Simulation summary

When ZrNi4Ir (F-43m, No. 216) is calculated with PBE, the conventional cell volume is 309.4 Å³ and the number of atoms in the cell is 24.
When Cs2Mo6Te3S3 (P-62m, No. 189) is calculated with r2SCAN+rVV10, the unit cell volume is 367.2 Å³ and the number of atoms in the cell is 14.
When NiAuZn (P4mm, No. 99) is calculated with vdW-DF-cx, the unit cell volume is 81.24 Å³, the number of atoms in the cell is 6 and the volume per atom is 13.54 Å³.
We ran HSE06 on Cr3Si-type Nb3Pt and found that its conventional cell volume is 136.8 Å³, its number of formula units Z is 2 and its volume per atom is 17.10 Å³.
We ran r2SCAN on Cd4SnO5 (I4, No. 79) and found that its cell volume V (20 atoms) is 274.7 Å³.
When MgHg4In2Te8 (I-4m2, No. 119) is calculated with r2SCAN+rVV10, the volume of the conventional unit cell (30 atoms) is 1037 Å³.
When NaAu3Se2 (P-3m1, No. 164) is calculated with HSE06, the volume of the conventional unit cell is 169.1 Å³ and the number of atoms in the cell is 6.
We ran vdW-DF on MgSc2O (R-3m, No. 166) and found that its volume of the unit cell (hexagonal axes, 12 atoms) is 214.7 Å³.
When GaAlO3 (Pmn2_1, No. 31) is calculated with PBEsol, the unit cell volume is 141.7 Å³ and the number of atoms in the cell is 10.
We ran r2SCAN+rVV10 on Al12C5S8 (I-4, No. 82) and found that its cell volume is 805.5 Å³ and its number of atoms in the cell is 50.
We ran r2SCAN on Pd5AgAu12 (C2/m, No. 12) and found that its unit-cell volume is 601.6 Å³, its number of atoms in the cell is 36 and its volume per atom is 16.71 Å³.
When HfZr2VN4 (P-6m2, No. 187) is calculated with HSE06, the cell volume (8 atoms) is 87.43 Å³ and the volume per atom is 10.93 Å³.
When Bi4Se4ICl3 (Cm, No. 8) is calculated with r2SCAN+D3(BJ), the cell volume (24 atoms) is 753.2 Å³.
We ran PET-OMat-S (machine-learned potential) on InAlAsSb (Pmm2, No. 25) and found that its volume of the conventional unit cell is 118.7 Å³ and its number of formula units Z is 1.
We ran PBE on In3P2Sb (P3m1, No. 156) and found that its cell volume (6 atoms) is 178.2 Å³ and its volume per atom is 29.71 Å³.
We ran LDA on Sc2MgZnAl2O8 (Imm2, No. 44) and found that its cell volume V is 290.5 Å³ and its number of formula units Z is 2.